cubic FeGe was studied in vdW-DF2, where its E$_{f}$ equals 0.21 eV/atom. cubic GaRhNbLi (F-43m, No. 216) was studied in hybrid DFT (HSE06), where its calculated E$_{g}$ (direct) equals 1.526 eV. triclinic C$_{13}$H$_{11}$Cl$_{2}$N (P-1, No. 2) was studied in r2SCAN+rVV10, where its energy offset between the first and second valence bands equals 0.07 eV. orthorhombic CdB$_{2}$O$_{4}$ (Cccm, No. 66) (-1.6% uniaxial strain along [100]) was studied in DFT (PBEsol), where its lowest zone-centre optic mode frequency (negative when imaginary) equals 43.08 1/cm, its mean electronic dielectric constant ε$_{∞}$ equals 3.531 and its long-wavelength index of refraction (isotropic average) equals 1.879.